First-principles data

1. orthorhombic ZrHf3Si2 [No. 65]: DFT (r2SCAN) total spin moment 0.00 μB/formula unit
2. rhombohedral CdAu5 [No. 155]: DFT (r2SCAN) net moment per formula unit 0.00 μB
3. rhombohedral IrHgF6 [No. 148]: DFT (LDA) (remark: doubtful: the smearing may have much effect on the result; other calculations of this phase find no net moment) total spin moment per formula unit 0.79 μB
4. isoferroplatinum (Pt3Fe): DFT (r2SCAN) (remark: not the ground state) total magnetic moment 4.65 μB per formula unit
5. hexagonal AuFeSr2P2 [No. 187]: PBEsol+SOC (remark: not the ground state) total magnetic moment 2.36 μB/formula unit
6. h-MnHoO3: BEEF-vdW (remark: 4f moments left out) total spin moment 1.33 μB/formula unit
7. monoclinic IrCs4O4 [No. 12]: TASK (remark: other calculations of this phase find no net moment) magnetic moment per formula unit 2.99 μB
8. TaV4C5 [I4/m]: DFT (r2SCAN) total spin moment 0.00 μB/formula unit
9. La3BiO4Se3 [Amm2]: DFT (r2SCAN) total magnetic moment 0.00 μB/formula unit
10. cubic YbP [No. 225]: vdW-DF2 total magnetic moment per formula unit 0.00 μB
11. bridgmanite (MgSiO3) [Pnma]: r2SCAN+U net moment 0.00 μB per formula unit
12. MnCuAl2 [P4/mmm]: DFT (r2SCAN) (remark: other calculations of this phase find no net moment) total spin moment per formula unit 2.78 μB
13. monoclinic NaSc8N4H7F20 [No. 6]: DFT (r2SCAN) magnetic moment per formula unit 0.00 μB
14. monoclinic CrCaF5 [No. 15]: DFT (r2SCAN) total magnetic moment per formula unit 0.00 μB
15. Tl2SnCl6 [Fm-3m]: r2SCAN+rVV10 magnetic moment per formula unit 0.00 μB
16. monoclinic HgBaTl2I6 [No. 11]: r2SCAN+rVV10 magnetic moment per formula unit 0.00 μB
17. monoclinic SrGeO3 [No. 14]: DFT (r2SCAN) total spin moment per formula unit 0.00 μB
18. K3NaTc2O8 [C2/m]: DFT (r2SCAN) total spin moment 0.00 μB/formula unit
19. tetragonal Mn2HfMg [No. 123]: DFT (r2SCAN) (remark: the magnetic order is undecided) total spin moment 0.00 μB/formula unit
20. cubic CuSeS [No. 198]: DFT (r2SCAN) magnetic moment 0.00 μB/formula unit
21. orthorhombic Al5Ni2La [No. 71]: DFT (r2SCAN) net moment 0.00 μB/formula unit
22. Ni2V8O15 [C2/c]: DFT (r2SCAN) total magnetic moment 10.0 μB/formula unit
23. USi2B2 [C2/m]: DFT (r2SCAN) total spin moment 0.00 μB/formula unit
24. rhombohedral MoCoN3 [No. 148]: r2SCAN+rVV10 net moment 0.00 μB per formula unit
25. tetragonal CoW5Nb4 [No. 123]: DFT (r2SCAN) (remark: another spin order may be lower) total magnetic moment 2.03 μB per formula unit
26. tetragonal MgKSb [No. 129]: DFT (r2SCAN) total magnetic moment per formula unit 0.00 μB
27. trigonal GaSi6SCl [No. 156]: vdW-DF-cx net moment 0.00 μB per formula unit
28. monoclinic CrTl4Se4 [No. 12]: r2SCAN+rVV10 magnetic moment per formula unit 2.53 μB
29. orthorhombic Ni2BaGe [No. 59]: DFT (r2SCAN) total magnetic moment per formula unit 0.00 μB
30. monoclinic GdSrO4 [No. 8]: hybrid DFT (HSE06) (remark: doubtful: the cells may be in different spin or electronic states, so their differences needn't come from the stated change; another spin order may be lower) magnetic moment 6.0 μB per formula unit
31. tetragonal RuHf3Sr4O12 [No. 123]: hybrid DFT (HSE06) (remark: another spin order may be lower) net magnetic moment 2.12 μB/formula unit
32. monoclinic NbGe5 [No. 14]: DFT (r2SCAN) magnetic moment per formula unit 0.00 μB